When NpCsBr6 [R-3m] is calculated with r2SCAN+U, the magnetic moment per formula unit is 0.00 μB.
When SnCd2Se4 [P222_1] is calculated with r2SCAN+rVV10, the magnetic moment per formula unit is 0.00 μB.
When CrWP2 [P-6m2] is calculated with DFT (r2SCAN), the magnetic moment per formula unit is 0.00 μB.
We ran MS2 on chromium monoselenide (CrSe) [P6_3/mmc] (remark: not the ground state) and found that its magnetic moment per formula unit is 3.36 μB.
When AuFeY4 [C2/c] is calculated with DFT (r2SCAN), the magnetic moment per formula unit is 0.00 μB.
When SnPt2U [P6_3/mmc] is calculated with DFT (r2SCAN) (remark: other calculations of this phase find no net moment), the magnetic moment per formula unit is 1.93 μB.
When SnYTe [P4/nmm] is calculated with DFT (r2SCAN), the magnetic moment per formula unit is 0.00 μB.
We ran DFT (r2SCAN) on CdFeF4 [I41/amd] and found that its magnetic moment per formula unit is 0.00 μB.
When Sc3FeO [Pm-3m] is calculated with DFT (r2SCAN) (remark: another spin order may be lower), the magnetic moment per formula unit is 1.14 μB.
When CuCrO2 [R-3m] is calculated with PBE+U (remark: in its own antiferromagnetic order), the magnetic moment per formula unit is 0.00 μB.
We ran r2SCAN+U on FeKHBP2O9 [P-1] and found that its magnetic moment per formula unit is 0.00 μB.
When Na2LiCa3Mg3Sb2AsTe3 [P31m] is calculated with DFT (r2SCAN), the magnetic moment per formula unit is 0.00 μB.
When Al2Zr3SiN [Fd-3m] is calculated with DFT (r2SCAN), the magnetic moment per formula unit is 0.00 μB.
We ran DFT-PBEsol on CrBaP2O7 [P-1] (remark: other calculations of this phase find no net moment) and found that its magnetic moment per formula unit is 4.00 μB.
We ran r2SCAN+U on CaTi11O20 [P-1] and found that its magnetic moment per formula unit is 0.00 μB.
We ran DFT (r2SCAN) on lithium beryllium phosphate (LiBePO4) [R3] and found that its magnetic moment per formula unit is 0.00 μB.